Simulation summary

With r2SCAN shifted to the HSE06 gap, we obtain for cubic copper tin tungsten sulfide (Cu6SnWS8) (#216) a direct-transition absorption coefficient α(589 nm) of 4.5 per μm and a theoretical maximum power conversion efficiency of a 0.5 μm thick solar cell from direct absorption of 29.4 %. Calculations on cubic potassium sodium indium hydride (K2NaInH6) (#225) with r2SCAN shifted to the HSE06 gap yield a direct-transition absorption coefficient α(589 nm) of 0.00 per μm and a theoretical maximum power conversion efficiency of a 0.5 μm thick solar cell from direct absorption of 0.6 %. With r2SCAN shifted to the HSE06 gap, we obtain for DyNiSb (F-43m) a direct-transition absorption coefficient α(589 nm) of 46 per μm and a theoretical maximum power conversion efficiency of a 0.5 μm thick solar cell from direct absorption of 4.5 %. Calculations on CsHg4I (F-43m) with r2SCAN shifted to the HSE06 gap + spin-orbit coupling yield a direct-transition absorption coefficient α(589 nm) of 21 per μm and a theoretical maximum power conversion efficiency of a 0.5 μm thick solar cell from direct absorption of 13.9 %. With r2SCAN+rVV10 shifted to the HSE06 gap, we obtain for cubic barium sulfide (BaS) (#221) a direct-transition absorption coefficient α(589 nm) of 0.00 per μm and a theoretical maximum power conversion efficiency of a 0.5 μm thick solar cell from direct absorption of 11.6 %. Calculations on rhombohedral scandium niobium chloride (ScNb6Cl18) (#148) with r2SCAN+rVV10 shifted to the HSE06 gap yield a direct-transition absorption coefficient α(589 nm) of 2.9 per μm.